DFT-r2SCAN run on Sn3Pd2Ba3 in Cmcm finished: states at the Fermi level per eV per atom of its element (Ba 5d) = 0.40, states at the Fermi level per eV per atom of its element (Pd 4d) = 0.24, states at the Fermi level per eV per atom of its element (Sn 5s) = 0.011, states at the Fermi level per eV per atom of its element (Sn 5p) = 0.58
DFT-HSE06 run on Sn2Ba3 in P4_32_12, Sb atom occupying a Sn lattice site (SbSn) (remark: further charges may be stable) finished: transition level above valence band (+1/0) = 0.73 eV, transition level below conduction band (+1/0) = 0.02 eV
DFT-r2SCAN run on Pt3CaGe in P4mm finished: reflectance (450 nm) = 58 %, reflectance (550 nm) = 58 %, reflectance (633 nm) = 65 %, reflectance (650 nm) = 66 %
r²SCAN with HSE06 band edges run on Nb2Mg3O8 in Cmce, interstitial O (O_{i}) finished: transition level above valence band (-1/-2) = 3.20 eV, transition level below conduction band (-1/-2) = 2.91 eV
HSE06 + SOC run on Sn2AuAs3 in Cc finished: undoped conductivity over relaxation time (300 K) = 8.7 ×10¹⁸ per Ω m s, undoped conductivity over relaxation time (600 K) = 14 ×10¹⁸ per Ω m s, undoped conductivity over relaxation time (900 K) = 20 ×10¹⁸ per Ω m s
DFT-r2SCAN run on AuCu6Pd in P4/mmm finished: states at the Fermi level per eV per atom of its element (Pd 4d) = 0.14, states at the Fermi level per eV per atom of its element (Cu 3d) = 0.093, states at the Fermi level per eV per atom of its element (Au 5d) = 0.048
DFT-r2SCAN run on Cu2SrGeS4 in I-42m finished: field gradient Vzz (S) = 12.2 ×10²¹ V/m², field gradient's asymmetry (S) = 0.71, quadrupole coupling size (S) = 20.5 MHz, highest NQR line (S) = 11.1 MHz
r²SCAN shifted to the HSE06 gap run on Tl2CuPu3O12 in C2/m finished: refractive index at long wavelengths = 2.35, electronic permittivity = 5.52, refractive index at 589 nm = 2.60, birefringence at long wavelengths = 0.193, birefringence at 589 nm = 0.296, onset of direct absorption at 1 per μm = 2.37 eV
r²SCAN+rVV10 run on TaNi2Te2 in Pnma finished: density = 9.30 g/cm³, energy above competing phases = 3 meV/atom, cohesive energy = 5.02 eV/atom, states at Fermi level = 0.46 per eV per atom
RPA+ on HSE06's orbitals run on gallia, diffusion of interstitial Mn, β-phase, q = +2, unpaired electrons: 5 (remark: this method missed its lab check) finished: migration barrier (along [0 1 0]) = 0.66 eV
r²SCAN+rVV10 run on Ba4SrLa3Te8 in R-3m finished: states at the Fermi level per eV per atom of its element (Ba 5d) = 0.52, states at the Fermi level per eV per atom of its element (Sr 4d) = 0.29, states at the Fermi level per eV per atom of its element (La 5d) = 1.05, states at the Fermi level per eV per atom of its element (La 4f) = 0.16, states at the Fermi level per eV per atom of its element (Te 5s) = 0.002, states at the Fermi level per eV per atom of its element (Te 5p) = 0.051
DFT-r2SCAN run on FeMn3 in Pmmm finished: largest atomic moment = 3.63 μB, magnetisation = 1.22 T, size of the spin polarisation at Fermi level = 34 %